Simulation summary

With r²SCAN, we obtain for Cr4Se3S3 (R3) a volume of the conventional unit cell (hexagonal axes, 30 atoms) of 560.1 Å³ and a volume per atom of 18.67 Å³.
Calculations on Fe2Pt7 (P-31m) with r²SCAN yield a volume of the conventional unit cell (9 atoms) of 133.1 Å³.
Calculations on CsKNa2Mg4P4 (I4mm) with r²SCAN yield a volume of the conventional unit cell of 614.7 Å³ and a number of formula units Z of 2.
Calculations on CaAl2 (I4/mmm) with LDA yield a volume of the conventional unit cell of 125.2 Å³, a number of atoms in the cell of 6 and a volume per atom of 20.87 Å³.
Calculations on Co4Ni3 (P6_3/m) with r²SCAN yield a volume of the conventional unit cell of 148.4 Å³, a number of formula units Z of 2 and a volume per atom of 10.60 Å³.
With r2SCAN+rVV10, we obtain for NaSbSe2 (C2/c) a volume of the conventional unit cell (16 atoms) of 422.7 Å³.
Calculations on TiP-type hafnium phosphide with PBEsol yield a volume of the conventional unit cell of 141.0 Å³ and a number of atoms in the cell of 8.
Calculations on Cd2ZnSeSTe (C2) with PBEsol yield a volume of the conventional unit cell of 642.7 Å³, a number of atoms in the cell of 24 and a volume per atom of 26.78 Å³.
Calculations on Zn2SnGeS6 (R3) with PBE yield a volume of the conventional unit cell (hexagonal axes) of 590.8 Å³ and a number of atoms in the cell of 30.
With PBE, we obtain for LiLaSnP2 (Pmmm) a volume of the conventional unit cell (Z = 1) of 108.4 Å³ and a volume per atom of 21.68 Å³.
With MACE-MPA-0 (machine-learned potential), we obtain for rutile TaO2 (P42/mnm) a volume of the conventional unit cell (6 atoms) of 71.71 Å³.
With PBE, we obtain for Ga5P4As (Imm2) a volume of the conventional unit cell of 427.8 Å³ and a number of atoms in the cell of 20.
Calculations on TaCoAl (P-62m) with PBEsol yield a volume of the conventional unit cell (Z = 3) of 125.0 Å³ and a volume per atom of 13.89 Å³.
Calculations on K2CaGe2S4 (C2/m) with AM05 yield a volume of the conventional unit cell (18 atoms) of 445.7 Å³.
Calculations on YAlN2 (Ima2) with PET-OMAD-S (machine-learned potential) yield a volume of the conventional unit cell of 448.8 Å³, a number of formula units Z of 8 and a volume per atom of 14.03 Å³.
With r²SCAN, we obtain for NbWMo (Fmm2) a volume of the conventional unit cell of 197.1 Å³, a number of atoms in the cell of 12 and a volume per atom of 16.42 Å³.
With LDA, we obtain for MgIn2S4 (Imma) a volume of the conventional unit cell (Z = 4) of 597.5 Å³.
Calculations on Al2NP (P3m1) with r2SCAN+D3(BJ) yield a volume of the conventional unit cell (Z = 3) of 164.2 Å³.
With r²SCAN, we obtain for Zr5Cu2Al (I4/mmm) a volume of the conventional unit cell (16 atoms) of 304.8 Å³.
With PBEsol, we obtain for manganese diboride (MnB2) (P6/mmm) a volume of the conventional unit cell (3 atoms) of 22.30 Å³ and a volume per atom of 7.434 Å³.
With r²SCAN, we obtain for perovskite SrNbNO2 a volume of the conventional unit cell of 260.4 Å³ and a number of atoms in the cell of 20.
With mBEEF, we obtain for LiPbBi (P4/nmm) a volume of the conventional unit cell (Z = 2) of 155.7 Å³.
With PBEsol, we obtain for Nb2C (P-3m1) a volume of the conventional unit cell of 41.38 Å³ and a number of formula units Z of 1.
Calculations on BaSr4Zn2HfN6 (P4/nmm) with PBEsol yield a volume of the conventional unit cell (28 atoms) of 521.4 Å³.